Calculated properties

orthorhombic Bi$_{2}$O$_{2}$S (space group Pnnm) was studied in r²SCAN+rVV10, where its conduction-band density of states effective mass equals 0.23 m_e, its smallest principal value of the conduction-band effective mass tensor equals 0.18 m_e, its heaviest principal electron mass equals 0.37 m_e, its vertical energy gap from the conduction band edge to the next band up equals 0.75 eV, its DOS effective mass m$_{d}$* for holes equals 3.18 m_e and its effective hole mass m$_{h}$* along the direction of smallest mass equals 0.53 m_e.
Within r²SCAN+rVV10, monoclinic Tl$_{2}$SeO$_{3}$ (space group C2/m) is found to have a conduction-band density of states effective mass of 0.63 m_e, a smallest principal value of the conduction-band effective mass tensor of 0.33 m_e, a heaviest principal electron mass of 1.29 m_e, a vertical energy gap from the conduction band edge to the next band up of 0.33 eV, a DOS effective mass m$_{d}$* for holes of 2.21 m_e and an effective hole mass m$_{h}$* along the direction of smallest mass of 0.72 m_e.
Within r²SCAN+rVV10, KSnP (space group P63mc) is found to have a conduction-band density of states effective mass of 1.35 m_e, a smallest principal value of the conduction-band effective mass tensor of 0.30 m_e, a heaviest principal electron mass of 0.69 m_e, a vertical energy gap from the conduction band edge to the next band up of 0.48 eV, a DOS effective mass m$_{d}$* for holes of 1.41 m_e and an effective hole mass m$_{h}$* along the direction of smallest mass of 0.19 m_e.
trigonal ordered TlHg$_{0.5}$Zn$_{0.5}$S$_{2}$ (space group P3m1) was studied in r²SCAN+rVV10, where its conduction-band density of states effective mass equals 0.14 m_e, its smallest principal value of the conduction-band effective mass tensor equals 0.09 m_e, its heaviest principal electron mass equals 0.18 m_e, its vertical energy gap from the conduction band edge to the next band up equals 1.66 eV, its DOS effective mass m$_{d}$* for holes equals 2.42 m_e and its effective hole mass m$_{h}$* along the direction of smallest mass equals 0.41 m_e.
Rb2CuSbCl6 (space group Fm-3m) was studied in r²SCAN+rVV10, where its conduction-band density of states effective mass equals 0.95 m_e, its smallest principal value of the conduction-band effective mass tensor equals 0.38 m_e, its heaviest principal electron mass equals 0.38 m_e, its vertical energy gap from the conduction band edge to the next band up equals 2.21 eV, its DOS effective mass m$_{d}$* for holes equals 1.14 m_e and its effective hole mass m$_{h}$* along the direction of smallest mass equals 0.43 m_e.
Within r2SCAN, monoclinic Al$_{4}$CO$_{4}$ (space group Cm) is found to have a conduction-band density of states effective mass of 0.39 m_e, a smallest principal value of the conduction-band effective mass tensor of 0.37 m_e, a heaviest principal electron mass of 0.43 m_e, a vertical energy gap from the conduction band edge to the next band up of 2.72 eV, a DOS effective mass m$_{d}$* for holes of 9.95 m_e and an effective hole mass m$_{h}$* along the direction of smallest mass of 3.46 m_e.
Within r²SCAN+rVV10, YAl3C3 (space group R3m) is found to have a conduction-band density of states effective mass of 1.40 m_e, a smallest principal value of the conduction-band effective mass tensor of 0.42 m_e, a heaviest principal electron mass of 0.93 m_e, a vertical energy gap from the conduction band edge to the next band up of 2.21 eV, a DOS effective mass m$_{d}$* for holes of 2.31 m_e and an effective hole mass m$_{h}$* along the direction of smallest mass of 0.33 m_e.
Sr2ScO3Cl (space group P4/nmm) was studied in r²SCAN+rVV10, where its conduction-band density of states effective mass equals 0.76 m_e, its smallest principal value of the conduction-band effective mass tensor equals 0.44 m_e, its heaviest principal electron mass equals 2.13 m_e, its vertical energy gap from the conduction band edge to the next band up equals 0.04 eV, its DOS effective mass m$_{d}$* for holes equals 3.67 m_e and its effective hole mass m$_{h}$* along the direction of smallest mass equals 1.17 m_e.
rhombohedral TlBa$_{2}$TaO$_{6}$ (space group R-3) was studied in r2SCAN, where its conduction-band density of states effective mass equals 0.78 m_e, its smallest principal value of the conduction-band effective mass tensor equals 0.38 m_e, its heaviest principal electron mass equals 0.38 m_e, its vertical energy gap from the conduction band edge to the next band up equals 2.06 eV, its DOS effective mass m$_{d}$* for holes equals 7.71 m_e and its effective hole mass m$_{h}$* along the direction of smallest mass equals 0.81 m_e.
Within r²SCAN+rVV10, monoclinic In$_{3}$AsSe$_{3}$ (space group Cm) is found to have a conduction-band density of states effective mass of 0.13 m_e, a smallest principal value of the conduction-band effective mass tensor of 0.10 m_e, a heaviest principal electron mass of 0.19 m_e, a vertical energy gap from the conduction band edge to the next band up of 1.40 eV, a DOS effective mass m$_{d}$* for holes of 1.16 m_e and an effective hole mass m$_{h}$* along the direction of smallest mass of 0.18 m_e.
Within r2SCAN, Rb2NaBiF6 (space group Fm-3m) is found to have a conduction-band density of states effective mass of 6.83 m_e, a smallest principal value of the conduction-band effective mass tensor of 1.77 m_e, a heaviest principal electron mass of 1.77 m_e, a vertical energy gap from the conduction band edge to the next band up of 0.74 eV, a DOS effective mass m$_{d}$* for holes of 17.32 m_e and an effective hole mass m$_{h}$* along the direction of smallest mass of 6.45 m_e.
SrCaPb (space group Pnma) was studied in r²SCAN+rVV10, where its conduction-band density of states effective mass equals 0.42 m_e, its smallest principal value of the conduction-band effective mass tensor equals 0.11 m_e, its heaviest principal electron mass equals 0.84 m_e, its vertical energy gap from the conduction band edge to the next band up equals 0.36 eV, its DOS effective mass m$_{d}$* for holes equals 0.89 m_e and its effective hole mass m$_{h}$* along the direction of smallest mass equals 0.16 m_e.